Computed values

r²SCAN run on Mg₂PtSn₂ in #12 finished: ε_2 at 0.5 eV excluding the intraband (Drude) term = 66, ε_2 at 0.75 eV excluding the intraband (Drude) term = 33, ε_2 at 1 eV excluding the intraband (Drude) term = 19, ε_2 at 1.25 eV excluding the intraband (Drude) term = 16, ε_2 at 1.5 eV excluding the intraband (Drude) term = 16, ε_2 at 2 eV excluding the intraband (Drude) term = 18
r²SCAN run on double perovskite Sr₂CaIrO₆ finished: vibrational free energy at 50 K = 58 meV per atom, vibrational free energy at 100 K = 56 meV per atom, vibrational free energy at 200 K = 44 meV per atom, vibrational free energy at 298 K = 25 meV per atom, vibrational free energy at 600 K = -73 meV per atom, vibrational free energy at 1000 K = -259 meV per atom
r²SCAN run on Sc₃ZrCu₂ in #99 finished: Re(ε) at 633 nm = -3.9, imaginary relative permittivity (2nk) at 633 nm = 18
r²SCAN+U run on Mg₂MnTeO₆ in #146 finished: Mn-projected spin moment magnitude from a calculation with spin-orbit coupling = 4.16 Bohr magnetons
r²SCAN + SOC run on CuBO2 in I-42d (remark: The undoped crystal's own electrons and holes change the coefficient by 10 μV/K or more up to 10¹⁹ per cm³ at 900 K, and the second set's often at heavier doping and lower temperature too. Those values, of which some even have their sign reversed, hang on the gap, and on giving electrons and holes the same relaxation time. r2SCAN usually makes a gap too narrow. HSE06 gives these bands a gap of 2.85 eV; The holes are so heavy that they may hop rather than move in bands, which the calculation assumes) finished: thermopower of the undoped material at 900 K assuming DOS-proportional scattering = -545 μV/K
PBEsol run on MnP-type RhAs finished: shear modulus of elasticity = 69 GPa, Young modulus = 183 GPa
r²SCAN+U run on NiTiTaO6 in P42nm finished: V_zz(Ni) = -9.41 ×10²¹ V/m², EFG asymmetry parameter η at the Ni site = 0.07, magnitude of the Ni quadrupole coupling constant = 36.8 MHz, Ni NQR frequency ν_NQR (highest line) = 18.4 MHz, V_zz(Ti) = -3.64 ×10²¹ V/m², EFG asymmetry parameter η at the Ti site = 0.78
r²SCAN+U+rVV10 run on CsMnCl₃ in #166 finished: shear modulus of elasticity = 13.8 GPa, Young modulus = 34.8 GPa, ν = 0.27, ρ_calc = 3.55 g/cm3, bulk modulus B = 24.6 GPa, universal anisotropy index A^U = 0.23 [experiment: density = 3.49 g/cm³ (CsMnCl3 I (rhombohedral, 9-layer), X-ray density)]
r²SCAN+U run on MgMnO(PO₄) in #9, temperature: 600 K finished: phononic part of the thermal conductivity = 2.4 W/(m·K), monoisotopic lattice thermal conductivity = 2.4 W/(m·K), lattice thermal conductivity including grain-boundary scattering (100 nm grains) = 2.2 W/(m·K), lattice thermal diffusivity α_L = 0.73 mm²/s, heat capacity at constant volume (C_v) = 3.34 MJ/(m³ K), anharmonic linewidth/frequency (heat-capacity-weighted, %) = 5.4
r²SCAN run on V₃Mn₂Ru in #123 finished: minimum V–Mn interatomic distance = 2.58 Å, minimum V–Ru interatomic distance = 2.60 Å
PET-OMat-S (machine-learned potential) run on HgSc₂SeTe₃ in #1, cell parameters taken from HgAl₂SeTe₃ finished: softest optical mode frequency at q = 0 (negative if unstable) = 23.84 cm⁻¹
r²SCAN run on Ca2Al2Hf2O9 in Pbcn finished: m*_h,a = 3.1 m0, c-axis hole effective mass = 4.5 m0, b-axis hole effective mass = 9.5 m0
r²SCAN run on Zr₃RhIr₂Zn₃ in #189 finished: avg. Bader vol. (Zr) = 13.4 Å3, avg. Bader vol. (Rh) = 19.9 Å3, avg. Bader vol. (Ir) = 23.6 Å3, avg. Bader vol. (Zn) = 14.4 Å3
r²SCAN run on Ca₃Hf₃WN₈ in #166 finished: hull distance = 51 meV per atom, atomization energy per atom = 6.30 eV per atom, ρ_calc = 7.91 g/cm3, DFT+SOC formation energy = -1.517 eV per atom
r²SCAN with HSE06 band edges run on Sr₆Y₂Ga₄O₁₅ in #5, Y on the Ga site (Y_{Ga}), 4c site (0.01, 0.51, 0.23) finished: (+1/0) level relative to the valence band maximum = 1.42 eV, (+1/0) level's depth below the conduction band minimum = 3.82 eV, (0/-2) level relative to the valence band maximum = 4.65 eV, (0/-2) level's depth below the conduction band minimum = 0.58 eV
PBEsol run on Hg₂Zn₂Se₃Te in #6 (remark: without LO-TO splitting) finished: ω_max(Γ) = 208 cm⁻¹
PBEsol run on InGa₃AlAs₅ in #160 (remark: without LO-TO splitting) finished: ω_max(Γ) = 363 cm⁻¹
r²SCAN+rVV10 run on Rb₃Dy₃TeS₈ in #166 (remark: 4f levels left out) finished: hull distance = 14 meV per atom, ρ_calc = 4.41 g/cm3, DFT+SOC formation energy = -1.734 eV per atom
r²SCAN run on Ba₆PdAu in #148 finished: μ_0M = 0.016 T, spin polarization of the density of states at the Fermi level = -10 %
HSE06 run on Tl₂MgCrF₆ in #139 finished: theoretical E_g (direct) = 2.54 eV, bandgap calculated with spin–orbit coupling (SOC) = 2.43 eV
r²SCAN run on LiMgIr4Sn4 in Pmm2, 1 + 1 superlattice finished: formation energy per atom = -0.34 eV per atom
r²SCAN run on Gd₃InO₆ in #36 finished: energy separation to the next valence band of the same spin = 0.03 eV
a search for surface states (r²SCAN) run on Cu2CdGeSeS3 in Cm (remark: may differ on a face or cut of like energy; a learned potential puts a cut that couldn't be used 0.15 J/m² lower) finished: theoretical surface electronic gap from a semilocal exchange-correlation functional = 0.59 eV
r²SCAN+rVV10 run on KTlPu₂Cl₈ in #10 finished: μ_0M = 0.35 T